First-principles data

Na₃TaO₄ (sodium orthotantalate) (#13) | r²SCAN | volume of the conventional unit cell (Z = 2): 192.5 Å³
Mg5Hg2O7 (R-3m) | MACE-MPA-0 (machine-learned potential) | volume of the conventional unit cell (hexagonal axes, Z = 3): 464.7 Å³